DFT results

At the vdW-DF level, a two-dimensional (2D) nanosheet of Tl4ZrSe4 (No. 12) (1-layer) (remark: doubtful: it includes the strain energy of another functional's geometry) shows a formation energy of -0.70 eV atom⁻¹.

According to HSE, Cs6MgGe8 (No. 58) has a formation energy of -0.20 eV atom⁻¹.

According to r²SCAN, FeCoAl2 (P4/mmm) has a formation energy of -0.35 eV atom⁻¹.

According to r²SCAN, PVO4 (No. 141) has a formation energy of -2.40 eV atom⁻¹.

According to OFR2, Ti2AlC MAX phase (No. 194) has a formation energy of -0.81 eV atom⁻¹.

At the SCAN+rVV10 level, ZrCu2Ga (No. 225) shows a formation energy of -0.39 eV atom⁻¹.

According to GGA-PBE, RbCu2VS4 (No. 40) has a formation energy of -0.85 eV atom⁻¹.

At the GGA-PBEsol level, ScCo3B2 (No. 191) shows a formation energy of -0.61 eV atom⁻¹.

At the r²SCAN level, CuAl2-type FeGe2 shows a formation energy of 0.10 eV atom⁻¹.

According to r2SCAN+rVV10, K2PbSnBr6 (No. 146) has a formation energy of -1.34 eV atom⁻¹.

At the GGA-PBEsol level, ZrGeO4 (Cmmm) shows a formation energy of -2.54 eV atom⁻¹.

According to r2SCAN+rVV10, Ag2NiCu (No. 123) has a formation energy of 0.23 eV atom⁻¹.

According to r²SCAN, Sr2PdF6 (No. 64) has a formation energy of -3.30 eV atom⁻¹.

According to r²SCAN, TiSn2O6 (P-31m) has a formation energy of -2.23 eV atom⁻¹.

At the r2SCAN+rVV10 level, SrAgSb (P63/mmc) shows a formation energy of -0.87 eV atom⁻¹.

According to r2SCAN+rVV10, KCdSeF (No. 186) has a formation energy of -1.81 eV atom⁻¹.

At the r2SCAN+U level, inverse spinel MgGa2O4 (No. 74) shows a formation energy of -2.47 eV atom⁻¹.

At the r²SCAN level, AuSn3 (No. 204) shows a formation energy of -0.02 eV atom⁻¹.

According to r²SCAN, Pd8As2Te (No. 12) has a formation energy of -0.34 eV atom⁻¹.

According to GGA-PBEsol, GaB2NAs2 (No. 156) has a formation energy of -0.21 eV atom⁻¹.

According to r²SCAN, Hf2Co2In (P4/mbm) has a formation energy of -0.33 eV atom⁻¹.

At the SCAN level, Pb2HgSnTe2Se2 (P2/m) (remark: doubtful: it includes the strain energy of another functional's geometry) shows a formation energy of -0.32 eV atom⁻¹.

At the r2SCAN+rVV10 level, Ba2Ag7 (Cmcm) shows a formation energy of -0.13 eV atom⁻¹.

At the r2SCAN+rVV10 level, C32H28N2O6S2 (No. 2) shows a formation energy of -0.17 eV atom⁻¹.

At the r2SCAN+rVV10 level, NiAuIn3 (No. 156) shows a formation energy of -0.18 eV atom⁻¹.

According to OFR2, IrRu3 (No. 194) has a formation energy of -0.06 eV atom⁻¹.

According to r²SCAN, a random substitutional alloy of Mn0.75Ta0.25B2 (No. 191) has a formation energy of -0.39 eV atom⁻¹.

At the r2SCAN+rVV10 level, Rb7Na3Er4GeF24 (No. 146) shows a formation energy of -3.58 eV atom⁻¹.

As measured, SnS (Pnma) has a formation enthalpy of -100 kJ/mol (298 K). At the rVV10 level, herzenbergite (SnS) shows a formation energy of -0.55 eV atom⁻¹.

According to MACE-MPA-0 (machine-learned potential), GaBiO4 (No. 65) has a formation energy of -1.35 eV atom⁻¹.

At the r2SCAN+rVV10 level, Ba2HfZrSe6 (No. 225) shows a formation energy of -1.86 eV atom⁻¹.

According to DFT-LDA, MgTa2O6 (C2/m) (remark: doubtful: it includes the strain energy of another functional's geometry) has a formation energy of -3.12 eV atom⁻¹.